First-principles data

r²SCAN+rVV10 with HSE06 band edges predicts that Bi2Se3 on MoS2 has an electron barrier from the lower sheet into the upper of -1.23 eV.

r²SCAN+rVV10 with HSE06 band edges gives the 2D heterostructure PtSSe/Mo0.75W0.25Se2 an electron barrier from the lower sheet into the upper of -0.117 eV.

r²SCAN+rVV10 with HSE06 band edges gives the 2D heterostructure MoSi2N4/HfNI an electron barrier from the lower sheet into the upper of 0.243 eV.

r²SCAN+rVV10 with HSE06 band edges gives the 2D heterostructure ZrSeS/Mo0.75W0.25Se2 an electron barrier from the lower sheet into the upper of -1.06 eV.

r²SCAN+rVV10 with HSE06 band edges gives the 2D heterostructure LaOI/Cu2WS4 an electron barrier from the lower sheet into the upper of 1.39 eV.

r²SCAN+rVV10 with HSE06 band edges gives the 2D heterostructure BiITe/Mo0.75W0.25Te2 an electron barrier from the lower sheet into the upper of -0.918 eV.

r²SCAN+rVV10 with HSE06 band edges predicts that the 2D heterostructure MoTeSe/MoSSe has an electron barrier from the lower sheet into the upper of -0.510 eV.

r²SCAN+rVV10 with HSE06 band edges gives the 2D heterostructure CdI2/MoS2 an electron barrier from the lower sheet into the upper of 0.597 eV.

r²SCAN+rVV10 with HSE06 band edges predicts that the 2D heterostructure WSSe/MoTeS has an electron barrier from the lower sheet into the upper of 1.365 eV.

r²SCAN+rVV10 with HSE06 band edges predicts that the 2D heterostructure ZrS2/MoTe2 (remark: unreliable, as it has next to no gap) has an electron barrier from the lower sheet into the upper of -1.117 eV.

r²SCAN+rVV10 with HSE06 band edges predicts that SnO on MoSeTe has an electron barrier from the lower sheet into the upper of 1.25 eV.

r²SCAN+rVV10 with HSE06 band edges predicts that WS2 on PdS2 has an electron barrier from the lower sheet into the upper of 0.202 eV.

r²SCAN+rVV10 with HSE06 band edges gives WSeS on MoTe2 an electron barrier from the lower sheet into the upper of -0.246 eV.

r²SCAN+rVV10 with HSE06 band edges gives the 2D heterostructure MoSe2/In2Se3-oct an electron barrier from the lower sheet into the upper of 1.406 eV.

r²SCAN+rVV10 with HSE06 band edges predicts that the 2D heterostructure MgCl2/WS2 has an electron barrier from the lower sheet into the upper of 2.05 eV.

r²SCAN+rVV10 with HSE06 band edges gives the 2D heterostructure GeS/SnSb2Te4 an electron barrier from the lower sheet into the upper of 1.297 eV.